Simulation summary

We ran PET-OMat-S (machine-learned potential) on alpha′-Ga2S3 (space group Cc, No. 9) and found that its unit cell volume (Z = 4) is 458.4 Å³.
When Cr7OsN16 (space group Pm, No. 6) is calculated with r2SCAN meta-GGA, the unit cell volume is 195.4 Å³ and the number of atoms in the cell is 24.
We ran vdW-DF3-opt2 on TiP2O6F2 (space group P-3m1, No. 164) and found that its unit cell volume is 141.3 Å³ and its number of formula units Z is 1.
When K4GeSe4 (space group P-43n, No. 218) is calculated with r²SCAN+rVV10, the unit cell volume is 2295 Å³ and the number of formula units Z is 8.
We ran DFT-LDA on Zn4HgSTe4 (space group R3m) and found that its unit cell volume (hexagonal axes) is 803.4 Å³ and its number of formula units Z is 3.
We ran rev-vdW-DF2 on MgYZn4 (space group Immm, No. 71) and found that its unit cell volume (12 atoms) is 226.6 Å³ and its volume per atom is 18.88 Å³.
When Mo2Ga (space group I4/mmm, No. 139) is calculated with r2SCAN meta-GGA, the unit cell volume (Z = 2) is 91.66 Å³.
When Ca3PtSn3Ge2 (space group P-62m, No. 189) is calculated with r2SCAN meta-GGA, the unit cell volume is 213.7 Å³ and the number of formula units Z is 1.
We ran DFT (PBE) on CdGaGeH (space group P3m1, No. 156) and found that its unit cell volume is 74.78 Å³ and its number of formula units Z is 1.
We ran DFT (PBEsol) on Sr3PdAs4 (space group Immm, No. 71) and found that its unit cell volume (16 atoms) is 422.2 Å³ and its volume per atom is 26.39 Å³.
When SbGaSSe2 (space group R3m, No. 160) is calculated with optB88-vdW, the unit cell volume (hexagonal axes) is 396.6 Å³ and the number of atoms in the cell is 15.
When NiAg2Cu2Al5 (space group Cm) is calculated with DFT (PBEsol), the unit cell volume is 295.1 Å³, the number of formula units Z is 2 and the volume per atom is 14.75 Å³.
We ran PET-OMAD-S (machine-learned potential) on Na2HfCl4Br2 (space group I4/m, No. 87) and found that its unit cell volume (Z = 2) is 506.4 Å³.
When In2SnSe4 (space group C2/m, No. 12) is calculated with optB88-vdW, the unit cell volume (14 atoms) is 402.2 Å³.
When Hf2Zr2O (space group P4/mmm) is calculated with r2SCAN meta-GGA, the unit cell volume (Z = 1) is 92.30 Å³.
We ran PET-MAD-S 1.6 (machine-learned potential) on spinel LiTi2O4 and found that its unit cell volume (56 atoms) is 585.6 Å³.
When BeO (space group I4/m, No. 87) is calculated with B3LYP, the unit cell volume is 128.4 Å³ and the number of formula units Z is 8.
We ran PBE+U on V2Ni3P2O14 (space group P-1, No. 2) and found that its unit cell volume is 252.4 Å³, its number of formula units Z is 1 and its volume per atom is 12.02 Å³.
When LiPdGa2 (space group Fm-3m, No. 225) is calculated with DFT-LDA, the unit cell volume (Z = 4) is 218.3 Å³ and the volume per atom is 13.65 Å³.
When NaLiHfF6 (space group P-31c, No. 163) is calculated with r2SCAN meta-GGA, the unit cell volume is 234.7 Å³ and the number of formula units Z is 2.
We ran TM on Cs2MgGeTe4 (space group I-42m) and found that its unit cell volume is 593.7 Å³ and its number of atoms in the cell is 16.
We ran r²SCAN+rVV10 on LaYbBiTe (space group F-43m, No. 216) and found that its unit cell volume is 2132 Å³, its number of formula units Z is 16 and its volume per atom is 33.31 Å³.
When ZnInAl4As5Te (space group Pmn21) is calculated with r2SCAN meta-GGA, the unit cell volume is 589.9 Å³ and the number of atoms in the cell is 24.
We ran r²SCAN+rVV10 on RbCdRhBr6 (space group P312, No. 149) and found that its unit cell volume (9 atoms) is 301.0 Å³ and its volume per atom is 33.44 Å³.
We ran r2SCAN meta-GGA on RuRh4Pt5 (space group P4/mmm, No. 123) and found that its unit cell volume is 144.8 Å³ and its number of atoms in the cell is 10.
We ran PET-MAD-S 1.6 (machine-learned potential) on Ba2LaZrO6 (space group C2/m, No. 12) and found that its unit cell volume is 335.8 Å³ and its number of formula units Z is 2.
We ran DFT (PBEsol) on MgAs2 (space group I4122) and found that its unit cell volume (Z = 4) is 284.0 Å³.
We ran DFT-LDA on rock-salt TiN (space group Fm-3m) and found that its unit cell volume (Z = 4) is 73.27 Å³ and its volume per atom is 9.159 Å³.
We ran r2SCAN meta-GGA on CaIn4Pb4 (space group I4/mmm, No. 139) and found that its unit cell volume (18 atoms) is 522.4 Å³ and its volume per atom is 29.02 Å³.
When TiCu2Al3 (space group P4/mmm, No. 123) is calculated with HSE06 hybrid DFT, the unit cell volume (6 atoms) is 84.88 Å³.
When MgCdZn2Te4 (space group I-42m, No. 121) is calculated with HSE06+D3, the unit cell volume is 481.0 Å³ and the number of formula units Z is 2.
We ran DFT (PBEsol) on body-centered tetragonal ZnO and found that its unit cell volume (Z = 4) is 98.57 Å³.